NaH (sodium hydride) (space group F-43m, no. 216) was studied in DFT (r2SCAN), where its cell volume (Z = 4) equals 140.0 Å³.
Within DFT (PBEsol), GaAl3As3Sb (space group R3m, no. 160) is found to have a cell volume (hexagonal axes) of 585.8 Å³ and a number of atoms in the cell of 24.
ScInSiS (space group P3m1, no. 156) was studied in r2SCAN+rVV10, where its cell volume equals 97.66 Å³ and its number of formula units Z equals 1.
Within MACE-MPA-0 (machine-learned potential), SrRu2Ga2 (space group I4/mmm) is found to have a cell volume of 202.7 Å³ and a number of atoms in the cell of 10.
Within DFT (r2SCAN), MgBe2F6 (space group I-42m) is found to have a cell volume (36 atoms) of 755.6 Å³ and a volume per atom of 20.99 Å³.
Within DFT (LDA), ordered ZnSe0.5S0.5 (space group P-4m2, no. 115) is found to have a cell volume of 160.4 Å³ and a number of atoms in the cell of 8.
Within MACE-MPA-0 (machine-learned potential), perovskite lanthanum yttrium oxide is found to have a cell volume of 310.3 Å³ and a number of formula units Z of 4.
HfO(ClO2)2 (space group C2221, no. 20) was studied in DFT (r2SCAN), where its cell volume equals 567.4 Å³ and its number of formula units Z equals 4.
LiZrIrPb (space group F-43m, no. 216) was studied in DFT (r2SCAN), where its cell volume (Z = 4) equals 280.3 Å³ and its volume per atom equals 17.52 Å³.
pyrite-type manganese ditelluride was studied in revPBE, where its cell volume (12 atoms) equals 331.6 Å³ and its volume per atom equals 27.63 Å³.
Within EAM (force field), fluorite-type copper dialuminide is found to have a cell volume (Z = 4) of 204.2 Å³ and a volume per atom of 17.01 Å³.
Na2AgI3 (space group P-3m1, no. 164) was studied in SevenNet-0 (machine-learned potential), where its cell volume (6 atoms) equals 196.4 Å³.
Within DFT (PBE), Cs2O (space group R-3m) is found to have a cell volume (hexagonal axes, 9 atoms) of 353.2 Å³ and a volume per atom of 39.25 Å³.
AgAlSn (space group F-43m, no. 216) was studied in DFT (LDA), where its cell volume equals 252.2 Å³ and its number of formula units Z equals 4.
Within DFT (r2SCAN), Zn3Ta2O8 (space group C2/c) is found to have a cell volume (52 atoms) of 583.4 Å³.
Sr2ZrTiO6 (space group P4/mmm, no. 123) was studied in DFT (PBE), where its cell volume equals 134.0 Å³ and its number of formula units Z equals 1.